Simulation summary

Task: estimate the r²SCAN+rVV10 result for BaSe2 (space group I4/mmm).
Answer: formation energy -1.56 eV/atom

Task: estimate the DFT (r2SCAN) result for Cs2SrZn3F12 (space group R-3m).
Answer: formation energy -2.72 eV/atom

Q: What does DFT (r2SCAN) give for Ba2PdInO6 (space group Fm-3m)?
A: The mean Bader charge (Ba) is 1.59 e, the mean Bader charge (Pd) is 1.63 e, the mean Bader charge (In) is 2.02 e and the mean Bader charge (O) is -1.14 e.

Q: What does DFT (r2SCAN) give for FeCoPt6 (space group P4/mmm)?
A: The shear modulus is 93.1 GPa, the Young's modulus is 248 GPa, the Poisson ratio is 0.33, the density is 18.3 g/cm³, the hydrostatic bulk modulus is 247 GPa and the universal anisotropy index is 0.33.

Task: estimate the r²SCAN+rVV10 result for In3HfI7 (space group Cm, monoclinic).
Answer: field gradient Vzz (Hf) 1.36 ×10²¹ V/m², field gradient's asymmetry (Hf) 0.05, quadrupole coupling size (Hf) 111 MHz and highest NQR line (Hf) 23.8 MHz

Task: estimate the DFT (r2SCAN) result for ScPdPtCu (space group I-4m2, tetragonal).
Answer: states at the Fermi level per eV per atom of its element (Sc 3d) 0.40, states at the Fermi level per eV per atom of its element (Pd 4d) 0.074, states at the Fermi level per eV per atom of its element (Pt 5d) 0.080 and states at the Fermi level per eV per atom of its element (Cu 3d) 0.060

Q: What does DFT (r2SCAN) give for Gd3CuGeS7 (space group P63)?
A: The effective density of valence states at 300 K is 5.4e+19 per cm³, the distance to the next valence band of its spin is 0.00 eV and the distance to the valence top of the other spin is 0.04 eV.

Task: estimate the MACE-MPA-0 (machine-learned potential) result for Li5Cd4 (space group P-3m1, trigonal).
Answer: bulk modulus 28 GPa